Computed values

Compound & Space group & Method & Remark & Result \\
\hline
ZrNb$_2$MoN$_4$ & No. 8 & GGA-PBE & - & cell volume V 176.9 Å³; number of formula units Z 2 \\
Hg$_3$TeS$_2$ & No. 43 & r²SCAN+rVV10 & - & cell volume V 2722 Å³; number of atoms in the cell 96; volume per atom 28.35 Å³ \\
Ge$_3$As$_4$ & No. 215 & mBEEF & - & volume of the conventional unit cell (Z = 1) 159.5 Å³ \\
Sr$_2$Pt$_3$AuGa$_4$ & No. 115 & r²SCAN & - & unit cell volume 202.3 Å³; number of formula units Z 1 \\
MnSbSe & No. 14 & r²SCAN & - & volume of the unit cell 286.8 Å³; number of formula units Z 4; volume per atom 23.90 Å³ \\
B3 AlP & - & GGA-PBE & - & cell volume V (8 atoms) 166.9 Å³; volume per atom 20.86 Å³ \\
PtPd$_3$ & No. 166 & GGA-PBEsol & - & unit cell volume (hexagonal axes, Z = 3) 175.6 Å³ \\
FeNi$_7$ & No. 225 & HSE & doubtful: the cell isn't fully relaxed & conventional cell volume (32 atoms) 354.9 Å³; volume per atom 11.09 Å³ \\
RaHfO$_3$ & No. 221 & r²SCAN & - & unit cell volume 75.05 Å³; number of formula units Z 1 \\
CsRbLa2O4 & P-6m2 & MACE-MPA-0 (machine-learned potential) & - & unit cell volume (8 atoms) 167.3 Å³ \\
Ta$_4$Al$_2$CN & No. 162 & r²SCAN & - & unit-cell volume 336.3 Å³; number of atoms in the cell 24 \\
In$_2$AlP$_3$ & No. 9 & DFT-LDA & - & unit cell volume 553.7 Å³; number of formula units Z 4 \\